Sb8Te3 (R-3m) was studied in r2SCAN+D4, where its unit cell volume (hexagonal axes) equals 1049 Å³ and its number of formula units Z equals 3. La2P (Pnnm) was studied in HSE12s, where its unit cell volume (6 atoms) equals 201.8 Å³. Ag3(PO4)2 (P1) was studied in r2SCAN meta-GGA, where its unit cell volume equals 189.3 Å³ and its number of atoms in the cell equals 13. Sn2GeO6 (P4_2/mnm) was studied in r2SCAN+rVV10, where its unit cell volume (Z = 2) equals 198.7 Å³ and its volume per atom equals 11.04 Å³.